Calculated properties

With r2SCAN+rVV10, we obtain for BiSc₂Te (space group Pbcm, orthorhombic) an elongation of the equilibrium shape of 1.08, a flatness of the equilibrium shape of 1.03, a mean surface energy of the equilibrium shape of 0.953 J/m², a formation energy of a 5 nm particle of -0.931 eV per atom and a sphericity of the equilibrium shape of 0.95. Calculations on Ru₅WTi₄ (space group P4/mmm, tetragonal) with DFT (r2SCAN) yield a states at the Fermi level of 0.43 per eV per atom.